Simulation summary

## AgPt(SO₄)₂ (C2/m, No. 12)
r2SCAN and HSE06 results
maximum polar LO phonon wavenumber: 1294 1/cm

## Sr₃SeO₆ (R3̄, No. 148)
r2SCAN shifted to the HSE06 gap results
n(0): 1.84
ε∞: 3.39
n(589 nm): 1.87
long-wavelength birefringence: 0.016
Δn at 589 nm: 0.016
constringence: 49

## SrPd₆As₂ (P4/mmm, No. 123)
DFT (r2SCAN) results
heat of formation: -0.50 eV/atom

## ThAu2 (P6/mmm)
PBEsol+SOC results
unscreened plasma frequency: 4.5 eV
root-mean-square Fermi velocity: 0.57 ×10⁶ m/s
total density of states at EF (spin up + spin down): 0.51 per eV per atom
electron–phonon mass-enhancement parameter λ: 0.37
transport e-ph coupling strength (λtr): 0.37
λtr-weighted median phonon energy: 9.3 meV

## half-Heusler CePtBi
DFT (r2SCAN) results
incompressibility: 87 GPa

## Fr2TlYI6 (Fm-3m)
r2SCAN+rVV10 shifted to the HSE06 gap results
photon energy hν at the 10 per micron onset of direct absorption: 4.43 eV
α at 589 nm (direct transitions only): 0.00 per μm
limiting efficiency of a 0.5-micrometre-thick solar cell based on the direct absorption spectrum: 0.1 %

## C₁₄H₁₄CdCl₂N₂O₄ (P1̄, No. 2)
r2SCAN+rVV10 results
E_hull: 154 meV/atom
cohesive energy Ec: 4.89 eV/atom
mass per unit volume: 2.00 g/cm³

## Li₄Ca₃Si₂N₆ (C2/m, No. 12)
GW (G0W0@r2SCAN) results
calculated smallest direct band-gap energy Eg,dir: 4.39 eV
quasiparticle weight at the valence band maximum: 0.78
spectral weight of the quasiparticle peak at the CBM: 0.82

## In₂(CN₂)₃ (R3̄c, No. 167), substitutional silicon on the nitrogen site, host decomposition products as atomic reservoirs
r2SCAN with HSE06 band edges results
remark: further charges may be stable
formation energy E_f of the defect with charge +3 for a Fermi level at the top of the valence band: 0.72 eV
formation energy E_f of the defect with charge +2 for a Fermi level at the top of the valence band: 3.48 eV
formation energy E_f of the defect with charge +1 for a Fermi level at the top of the valence band: 4.76 eV
formation energy E_f of the defect with charge 0 for a Fermi level at the top of the valence band: 6.97 eV
formation energy E_f of the defect with charge -1 for a Fermi level at the top of the valence band: 9.02 eV

## Na₂Cu₂ZrS₄ (C2/m, No. 12), (001) slab, t_film = 13.0 Å
HSE12s results
calculated band-gap energy: 1.00 eV

## HoNiBi (F-43m), holes
r2SCAN+SOC results
remark: The undoped crystal's own electrons and holes change the coefficient by 10 μV/K or more up to 10¹⁸ per cm³ at 300 K, up to 10¹⁹ at 600 K and up to 10²⁰ at 900 K, and the second set's often at heavier doping and lower temperature too. Those values, of which some even have their sign reversed, hang on the gap, and on giving electrons and holes the same relaxation time. In the DFT code and without spin-orbit coupling, HSE06 gives these bands a gap of 0.30 eV
900 K Seebeck coefficient when doped to 1e+18 carriers per cubic centimeter: -13 μV K⁻¹
900 K Seebeck coefficient when doped to 1e+19 carriers per cubic centimeter: 17 μV K⁻¹
900 K Seebeck coefficient when doped to 1e+20 carriers per cubic centimeter: 155 μV K⁻¹
900 K Seebeck coefficient when doped to 1e+21 carriers per cubic centimeter: 81 μV K⁻¹

## Ga₄SnO₈ (C2/m, No. 12)
hybrid DFT (HSE06) results
HSE06 lattice thermal conductivity in the a direction at 300 K from the phonon BTE: 8.47 W/m·K
BTE-calculated LTC along the b axis at 300 K using HSE06: 19.43 W/m·K
HSE06 lattice thermal conductivity κ_lat in the c direction at 300 K from the phonon Boltzmann equation: 11.37 W/m·K
cutoff MFP giving half of the total lattice thermal conductivity at 300 K by the BTE with the HSE06 hybrid functional: 52.9 nm
isotopically pure mean κL at 300 K (HSE06, BTE): 13.32 W/m·K
4ph share of the total scattering rate of heat-carrying phonons at 300 K (HSE06 phonon BTE): 5.2 %

## monolayer GaSe/TaS₂ interface
r2SCAN+rVV10 results
unrelaxed W_sep: 0.257 J m⁻²
monolayer–substrate separation: 3.37 Å
contact work function: 6.13 eV
vacuum level with the sheet relative to that without it: -0.387 eV

## CuHg₂BSe₄ (I4̄, No. 82)
DFT (r2SCAN) results
B/G: 2.71
longitudinal sound velocity: 3.69 km/s
transverse speed of sound: 1.83 km/s
Debye-averaged speed of sound: 2.06 km/s
Debye temp.: 217 K
minimum phonon thermal conductivity: 0.51 W/m·K

## Pb₃CdS₂Se₂ (R3m, No. 160)
PET-OMat-S (machine-learned potential) results
lowest zone-center optical phonon frequency (negative if imaginary): 34.32 1/cm

## Hf₀.₅Si₀.₅O₁.₂₂N₀.₅₂/GaN insulator-semiconductor interface
dielectric-dependent PBE0 results
remark: a learned potential made the glass
calculated band-gap energy of the gate insulator: 5.486 eV